r²SCAN predicts that Nb5Pt4Cu (space group No. 123) has a ΔEf of -0.54 eV atom⁻¹.
r²SCAN predicts that HfTaMn3Co5Sb5 (space group No. 44) has a ΔEf of -0.28 eV atom⁻¹.
r²SCAN+U gives SrCo2(PO4)2 (space group P-1) a ΔEf of -2.45 eV atom⁻¹.
r²SCAN+rVV10 gives LaBr2F (space group No. 194) a ΔEf of -3.06 eV atom⁻¹.